Li2NbO3 in Immm
functional: PBEsol+DMFT at 600 K, paramagnetic
mass renormalisation factor within DMFT: 1.17
Sommerfeld parameter γ per f.u. in dynamical mean-field theory (DMFT): 3.9 mJ/(mol K²)
equal-time local moment from DMFT: 1.45 μB
local magnetic moment at long times in dynamical mean-field theory: 0.11 μB
paramagnetic DMFT band gap: 0.0 eV